Computed values

Task: estimate the SevenNet-l3i5 (machine-learned potential) result for Cs$_{2}$ZnCl$_{3}$F$_{2}$ (Amm2) (remark: doubtful: the cell and its end members may not have kept one structure).
Answer: formation energy referenced to the P4/mmm phases of Cs$_{2}$ZnF$_{5}$ and Cs$_{2}$ZnCl$_{5}$ -18.49 meV/atom